[r2SCAN with hybrid band edges] InSb with an amorphous MgO overlayer (remark: a learned potential made the glass; this method failed its lab check): electron barrier = 2.729 eV, hole barrier = 2.915 eV